Formula; Symmetry; System; Theory; Remark; Result
orthorhombic GaLaOS2; Pbcm; -; r2SCAN meta-GGA; -; "electron occupation of the 5d subshell per lanthanum atom 1.4; DOS-weighted average of E − E_VBM over occupied La 5d states -3.05 eV; electron occupation of the 4f subshell per lanthanum atom 0.2; DOS-weighted average of E − E_VBM over occupied La 4f states -2.13 eV; electron occupation of the 4s subshell per gallium atom 0.7; DOS-weighted average of E − E_VBM over occupied Ga 4s states -7.51 eV"
tetragonal ordered Cs0.5K0.5I; P4/mmm; -; r2SCAN+rVV10; -; "modulus of rigidity (G) 5 GPa; E-modulus 14 GPa"
LaMgSi3; Cmcm; -; r2SCAN meta-GGA; -; density of electronic states at ε_F 0.45 per eV per atom
orthorhombic CrFr2As2; Ibam; -; r2SCAN+rVV10; -; "EFG tensor eigenvalue V_zz for Fr -13.4 ×10²¹ V/m²; Fr quadrupolar asymmetry parameter η_Q 0.09; EFG tensor eigenvalue V_zz for Cr -3.63 ×10²¹ V/m²; Cr quadrupolar asymmetry parameter η_Q 0.09; absolute value of the nuclear quadrupole coupling constant of chromium 13.2 MHz; position of the highest-frequency peak in the chromium NQR spectrum 6.59 MHz"
hexagonal SnAuSc4N2; P-6m2; -; r2SCAN meta-GGA; -; "ε_2 at 3 eV excluding the intraband (Drude) term 8.0; ε_2 at 5 eV excluding the intraband (Drude) term 8.4"
(100) monoclinic Zn3Pt2MgLa2 surface; Cm; terminated by La over 2 Zn; r2SCAN meta-GGA; -; WF 2.5 eV
tetragonal InRbBr2; P4/mmm; -; r2SCAN+rVV10; -; "electron effective mass in the ab plane 0.26 m_0; electron effective mass m_e* along the c direction 1.4 m_0"
tetragonal CoPr2BaS5; I4/mcm; -; r2SCAN meta-GGA; 4f levels left out; "ΔE_hull 0.0 meV/atom; density ρ 4.97 g/cm3; μ_net without 4f moments 0.00 μB per formula unit"